Calculated properties

Task: estimate the rSCAN result for Sb (P63/mmc).
Answer: conventional cell volume 54.34 Å³ and number of atoms in the cell 2

Task: estimate the GAM result for LiNbRuGe (F-43m).
Answer: volume of the unit cell (16 atoms) 225.2 Å³